Simulation summary

With PBEsol, we obtain for lead(II) metavanadate (PbV2O6) (space group P-31m, no. 162) a volume of the conventional unit cell of 112.2 Å³ and a number of atoms in the cell of 9.
With PBEsol, we obtain for Ba3MoSe6 (space group C2/m) a volume of the unit cell (20 atoms) of 589.2 Å³.
Calculations on rock-salt tin(II) sulfide (space group Fm-3m, no. 225) with TPSS yield a unit cell volume of 196.9 Å³ and a number of atoms in the cell of 8.
Calculations on RhGe2 (space group Fm-3m) with r2SCAN yield a unit-cell volume (Z = 4) of 203.8 Å³.
Calculations on Ta3Ni (space group Pm-3n, no. 223) with r2SCAN yield a volume of the conventional unit cell of 130.4 Å³, a number of atoms in the cell of 8 and a volume per atom of 16.29 Å³.
With r2SCAN, we obtain for Rh3In3Sn4 (space group Im-3m, no. 229) a unit cell volume (40 atoms) of 832.8 Å³.
Calculations on NiTcO2(OH)2 (space group Fdd2, no. 43) with r2SCAN yield a conventional cell volume (64 atoms) of 534.4 Å³ and a volume per atom of 8.350 Å³.
With PET-OMat-S (machine-learned potential), we obtain for GdLaPd4 (space group F-43m, no. 216) a volume of the conventional unit cell (24 atoms) of 476.0 Å³ and a volume per atom of 19.83 Å³.
With HSEsol, we obtain for Mn6GaGe (space group P4/mmm) (remark: doubtful) a volume of the unit cell of 124.6 Å³ and a number of formula units Z of 1.
Calculations on RbHg2InSe4 (space group I222, no. 23) with PBEsol yield a cell volume of 498.7 Å³ and a number of formula units Z of 2.
Calculations on V3PdZn8 (space group P4/mmm, no. 123) with MACE-MPA-0 (machine-learned potential) (remark: not the ground state) yield a volume of the unit cell of 171.6 Å³ and a number of formula units Z of 1.
With r2SCAN, we obtain for Ti3GaO (space group Cmcm, no. 63) a unit cell volume of 268.4 Å³ and a number of atoms in the cell of 20.
With PBEsol, we obtain for Sc4PtAu2Zn (space group R-3m) a volume of the conventional unit cell (hexagonal axes) of 439.7 Å³, a number of formula units Z of 3 and a volume per atom of 18.32 Å³.
With r2SCAN, we obtain for BaRhO3 (space group Pm-3m) a unit cell volume (Z = 1) of 65.00 Å³ and a volume per atom of 13.00 Å³.
With PBE+D3(BJ), we obtain for TiPtTe4 (space group P2/m, no. 10) a unit cell volume of 152.7 Å³, a number of atoms in the cell of 6 and a volume per atom of 25.46 Å³.
Calculations on AgSb2Se4 (space group R-3m, no. 166) with SCAN+rVV10 yield a unit-cell volume (hexagonal axes, 21 atoms) of 522.4 Å³.